Calculated properties

Calculations on rhombohedral LiTaTeO6 (R3) with r2SCAN yield a magnetic moment of 0.00 μB per formula unit.
With r2SCAN, we obtain for monoclinic RbFeSe2 (C2/c) a magnetic moment of 0.00 μB per formula unit.